{"compound": "Ti2Rh9Zn", "space_group": "No. 123", "method": "DFT-r2SCAN", "imaginary part of the interband dielectric function at 0.5 eV": 92, "imaginary part of the interband dielectric function at 0.75 eV": 64, "imaginary part of the interband dielectric function at 1 eV": 71, "imaginary part of the interband dielectric function at 1.25 eV": 59, "imaginary part of the interband dielectric function at 1.5 eV": 50, "imaginary part of the interband dielectric function at 2 eV": 36}
{"compound": "Hf6C", "space_group": "No. 162", "method": "DFT-r2SCAN", "imaginary part of the interband dielectric function at 3 eV": 14, "imaginary part of the interband dielectric function at 5 eV": 6.9}
{"compound": "TaW3", "space_group": "No. 65", "method": "DFT-r2SCAN", "imaginary part of the interband dielectric function at 3 eV": 19, "imaginary part of the interband dielectric function at 5 eV": 20}
{"compound": "CuAu6Sn", "space_group": "No. 123", "method": "DFT-r2SCAN", "imaginary part of the interband dielectric function at 3 eV": 8.5, "imaginary part of the interband dielectric function at 5 eV": 5.7}
{"compound": "Ti5Co4Ag", "space_group": "No. 123", "method": "DFT-r2SCAN", "imaginary part of the interband dielectric function at 0.5 eV": 74, "imaginary part of the interband dielectric function at 0.75 eV": 36, "imaginary part of the interband dielectric function at 1 eV": 20, "imaginary part of the interband dielectric function at 1.25 eV": 15, "imaginary part of the interband dielectric function at 1.5 eV": 18, "imaginary part of the interband dielectric function at 2 eV": 17}
{"compound": "Zr2Al", "space_group": "I4/mcm", "method": "DFT-r2SCAN", "imaginary part of the interband dielectric function at 3 eV": 10, "imaginary part of the interband dielectric function at 5 eV": 7.9}
{"compound": "CaPt2B2C", "space_group": "No. 139", "method": "DFT-r2SCAN", "imaginary part of the interband dielectric function at 3 eV": 14, "imaginary part of the interband dielectric function at 5 eV": 5.6}
{"compound": "SrNi3B", "space_group": "No. 74", "method": "DFT-r2SCAN", "imaginary part of the interband dielectric function at 0.5 eV": 32, "imaginary part of the interband dielectric function at 0.75 eV": 40, "imaginary part of the interband dielectric function at 1 eV": 39, "imaginary part of the interband dielectric function at 1.25 eV": 29, "imaginary part of the interband dielectric function at 1.5 eV": 26, "imaginary part of the interband dielectric function at 2 eV": 19}
{"compound": "Pt3BBi", "space_group": "No. 12", "method": "DFT-r2SCAN", "imaginary part of the interband dielectric function at 0.5 eV": 70, "imaginary part of the interband dielectric function at 0.75 eV": 53, "imaginary part of the interband dielectric function at 1 eV": 44, "imaginary part of the interband dielectric function at 1.25 eV": 33, "imaginary part of the interband dielectric function at 1.5 eV": 27, "imaginary part of the interband dielectric function at 2 eV": 25}
{"compound": "Y3Pt2Ge3", "space_group": "No. 63", "method": "DFT-r2SCAN", "imaginary part of the interband dielectric function at 0.5 eV": 25, "imaginary part of the interband dielectric function at 0.75 eV": 24, "imaginary part of the interband dielectric function at 1 eV": 31, "imaginary part of the interband dielectric function at 1.25 eV": 23, "imaginary part of the interband dielectric function at 1.5 eV": 16, "imaginary part of the interband dielectric function at 2 eV": 18}
{"compound": "Ca3Ga5", "space_group": "No. 63", "method": "DFT-r2SCAN", "imaginary part of the interband dielectric function at 3 eV": 17, "imaginary part of the interband dielectric function at 5 eV": 5.0}
{"compound": "LaRh6Ga12", "space_group": "R-3m", "method": "DFT-r2SCAN", "imaginary part of the interband dielectric function at 3 eV": 15, "imaginary part of the interband dielectric function at 5 eV": 9.3}
{"compound": "La2Rh4AgSn3", "space_group": "P-4m2", "method": "DFT-r2SCAN", "imaginary part of the interband dielectric function at 0.5 eV": 71, "imaginary part of the interband dielectric function at 0.75 eV": 43, "imaginary part of the interband dielectric function at 1 eV": 36, "imaginary part of the interband dielectric function at 1.25 eV": 26, "imaginary part of the interband dielectric function at 1.5 eV": 19, "imaginary part of the interband dielectric function at 2 eV": 18}
{"compound": "RbNaAl2Si2", "space_group": "No. 99", "method": "DFT-r2SCAN", "imaginary part of the interband dielectric function at 3 eV": 23, "imaginary part of the interband dielectric function at 5 eV": 7.6}
{"compound": "La3Ir8Sn", "space_group": "R3m", "method": "DFT-r2SCAN", "imaginary part of the interband dielectric function at 0.5 eV": 80, "imaginary part of the interband dielectric function at 0.75 eV": 61, "imaginary part of the interband dielectric function at 1 eV": 60, "imaginary part of the interband dielectric function at 1.25 eV": 52, "imaginary part of the interband dielectric function at 1.5 eV": 53, "imaginary part of the interband dielectric function at 2 eV": 29}
{"compound": "Ca4Pd2N", "space_group": "No. 139", "method": "DFT-r2SCAN", "imaginary part of the interband dielectric function at 0.5 eV": 17, "imaginary part of the interband dielectric function at 0.75 eV": 3.4, "imaginary part of the interband dielectric function at 1 eV": 3.0, "imaginary part of the interband dielectric function at 1.25 eV": 3.7, "imaginary part of the interband dielectric function at 1.5 eV": 8.2, "imaginary part of the interband dielectric function at 2 eV": 18}
{"compound": "Y2Cu7Zn3", "space_group": "No. 10", "method": "DFT-r2SCAN", "imaginary part of the interband dielectric function at 0.5 eV": 110, "imaginary part of the interband dielectric function at 0.75 eV": 49, "imaginary part of the interband dielectric function at 1 eV": 28, "imaginary part of the interband dielectric function at 1.25 eV": 21, "imaginary part of the interband dielectric function at 1.5 eV": 15, "imaginary part of the interband dielectric function at 2 eV": 7.1}
{"compound": "Sr3YMg4", "space_group": "No. 123", "method": "DFT-r2SCAN", "imaginary part of the interband dielectric function at 3 eV": 6.2, "imaginary part of the interband dielectric function at 5 eV": 2.3}
{"compound": "Ca3Au4Sn4", "space_group": "No. 71", "method": "DFT-r2SCAN", "imaginary part of the interband dielectric function at 0.5 eV": 79, "imaginary part of the interband dielectric function at 0.75 eV": 59, "imaginary part of the interband dielectric function at 1 eV": 47, "imaginary part of the interband dielectric function at 1.25 eV": 34, "imaginary part of the interband dielectric function at 1.5 eV": 25, "imaginary part of the interband dielectric function at 2 eV": 15}
{"compound": "TaCrB", "space_group": "No. 62", "method": "DFT-r2SCAN", "imaginary part of the interband dielectric function at 3 eV": 19, "imaginary part of the interband dielectric function at 5 eV": 11}
{"compound": "CrNi", "space_group": "P4/mmm", "method": "DFT-r2SCAN", "imaginary part of the interband dielectric function at 0.5 eV": 50, "imaginary part of the interband dielectric function at 0.75 eV": 44, "imaginary part of the interband dielectric function at 1 eV": 40, "imaginary part of the interband dielectric function at 1.25 eV": 39, "imaginary part of the interband dielectric function at 1.5 eV": 24, "imaginary part of the interband dielectric function at 2 eV": 35}
{"compound": "Y4GeSb2Te", "space_group": "No. 10", "method": "r²SCAN+rVV10", "imaginary part of the interband dielectric function at 3 eV": 9.0, "imaginary part of the interband dielectric function at 5 eV": 9.7}
{"compound": "Ru4Zn3", "space_group": "No. 139", "method": "DFT-r2SCAN", "imaginary part of the interband dielectric function at 0.5 eV": 50, "imaginary part of the interband dielectric function at 0.75 eV": 42, "imaginary part of the interband dielectric function at 1 eV": 27, "imaginary part of the interband dielectric function at 1.25 eV": 36, "imaginary part of the interband dielectric function at 1.5 eV": 42, "imaginary part of the interband dielectric function at 2 eV": 41}
{"compound": "RhNb3S6", "space_group": "No. 182", "method": "DFT-r2SCAN", "imaginary part of the interband dielectric function at 3 eV": 11, "imaginary part of the interband dielectric function at 5 eV": 10}